Calculated properties

rhombohedral Y8Sn3GeTe4 (R-3m, #166) / r2SCAN+rVV10 / volume of the unit cell (hexagonal axes, 48 atoms) 1403 Å³